Q: What does r2SCAN+rVV10 give for melt-quenched amorphous Hf0.85Ta0.09Si0.06O2.045 (remark: a learned potential made the glass)?
A: The mass density (ρ) is 9.06 g/cc.

Task: estimate the r2SCAN+rVV10 with HSE06 band edges result for K_{Ba} in Au2BaS4Sn (space group C222_1) (in the growth environment that most promotes this defect).
Answer: formation energy at the VBM for charge state 0 0.51 eV and formation energy at the VBM for charge state -1 0.56 eV

Q: What does r2SCAN give for CrGeTa (space group Pnma)?
A: The magnitude of m_s(Ta) with SOC is 0.16 μ_B and the magnitude of m_s(Cr) with SOC is 2.56 μ_B.

Task: estimate the PBEsol result for BIn2N5Sc2 (space group R3m).
Answer: CBM effective mass 0.35 mₑ

Q: What does r2SCAN give for Hf3N3Ti (space group R3m) (remark: without LO-TO splitting)?
A: The highest optical phonon frequency at Γ is 570 cm⁻¹.

Task: estimate the PBEsol result for ordered In0.8Ga0.2P (space group Imm2).
Answer: softest optical mode frequency at q = 0 (negative if unstable) 55.84 cm⁻¹

Q: What does r2SCAN give for CoInSc (space group Cmcm)?
A: The DOS at the Fermi level is 0.33 per eV per atom.

Task: estimate the r2SCAN result for MnSSeZn (space group R3m) (remark: without LO-TO splitting).
Answer: highest optical phonon frequency at Γ 295 cm⁻¹

Task: estimate the r2SCAN+U+rVV10 result for Br5CdKMn (space group C2/c).
Answer: computed E_g^dir 3.21 eV

Task: estimate the r2SCAN result for Ge3TiY (space group P6_3/mmc).
Answer: n(Y 4d) per atom summed over filled states 2.0, occupied Y 4d band center relative to the Fermi level -3.29 eV, n(Ti 3d) per atom summed over filled states 3.1, occupied Ti 3d band center relative to the Fermi level -2.03 eV, n(Ge 4s) per atom summed over filled states 1.4 and occupied Ge 4s band center relative to the Fermi level -9.10 eV

Q: What does r2SCAN+rVV10 give for Ba3I8Li2 (space group C2/m)?
A: The mean atoms-in-molecules (AIM) basin volume for Li is 4.4 Å^3, the mean atoms-in-molecules (AIM) basin volume for Ba is 29.8 Å^3 and the mean atoms-in-molecules (AIM) basin volume for I is 59.3 Å^3.

Q: What does GW (G₀W₀@PBEsol) give for Mg2InSbN4 (space group Pmn21)?
A: The computed E_gap is 2.02 eV.

Task: estimate the r2SCAN+U result for CaEuH2I2 (space group P4mm).
Answer: average on-site plus induced spin moment μ_s per Eu 6.98 μ_B

Task: estimate the r2SCAN+rVV10 result for Cs2SSe2Sn2 (space group C2/m).
Answer: effective hole mass along a direction 2° from the a axis 0.30 mₑ, m*_h,b 0.39 mₑ and hole effective mass at 2° from the c* axis 1.1 mₑ

Q: What does r2SCAN give for GaLaRu (space group Pnma)?
A: The interband contribution to ε_2 at 0.5 eV is 57, the interband contribution to ε_2 at 0.75 eV is 49, the interband contribution to ε_2 at 1 eV is 49, the interband contribution to ε_2 at 1.25 eV is 45, the interband contribution to ε_2 at 1.5 eV is 36 and the interband contribution to ε_2 at 2 eV is 24.

Q: What does r2SCAN+rVV10 give for C14H12O2 (space group P-1)?
A: The n(C 2p) per atom summed over filled states is 2.8, the carbon 2p band centre (filled states only, valence band top at zero) is -4.32 eV, the n(H 1s) per atom summed over filled states is 0.7, the hydrogen 1s band centre (filled states only, valence band top at zero) is -5.13 eV, the n(O 2p) per atom summed over filled states is 4.4 and the oxygen 2p band centre (filled states only, valence band top at zero) is -3.93 eV.

Task: estimate the HSE06 result for GaIr3Ti2 (space group P4/mmm) (remark: doubtful: the cell is unstable against strain in DFT).
Answer: elastic modulus C11 111.7 GPa, elastic modulus C12 464.1 GPa, elastic modulus C13 148.1 GPa, elastic modulus C33 465.2 GPa and elastic modulus C44 91.30 GPa

Q: What does r2SCAN+rVV10 give for Hg3CdTe4 (space group Pmn21) (at 300 K)?
A: The frequency at 50% cumulative lattice thermal conductivity is 20 cm⁻¹ and the frequency at 90% cumulative lattice thermal conductivity is 74 cm⁻¹.

Q: What does r2SCAN+rVV10 with HSE06 band edges give for antifluorite Na2Te(111) deposited on monoclinic TiS3(001)?
A: The valence band offset of Na2Te with respect to TiS3 is 0.66 eV and the conduction band offset of Na2Te with respect to TiS3 is 2.30 eV.

Task: estimate the r2SCAN+SOC result for InMgSr3 (space group Cmcm).
Answer: volume per atom 38.8 Å³ per atom

Task: estimate the r2SCAN+rVV10 result for Ga2HgI8Pb (space group C2/m).
Answer: ⟨q_Bader⟩(Pb) 1.05 e, ⟨q_Bader⟩(Hg) -0.02 e, ⟨q_Bader⟩(Ga) 1.04 e and ⟨q_Bader⟩(I) -0.39 e

Q: What does r2SCAN+rVV10 give for SbZn (space group Imm2)?
A: The magnitude of C_Q(Sb) is 437 MHz and the frequency of the uppermost Sb NQR line is 131 MHz.

Q: What does r2SCAN+rVV10 give for MgSb2Sn2 (space group P1)?
A: The computed E_g^dir is 0.54 eV.

Q: What does r2SCAN give for Ge2Mg2Rh3 (space group R3m)?
A: The n(Rh 4d) per atom summed over filled states is 8.6, the occupied Rh 4d band center relative to the Fermi level is -2.54 eV, the n(Ge 4s) per atom summed over filled states is 1.5, the occupied Ge 4s band center relative to the Fermi level is -9.23 eV, the n(Ge 4p) per atom summed over filled states is 3.1 and the occupied Ge 4p band center relative to the Fermi level is -3.68 eV.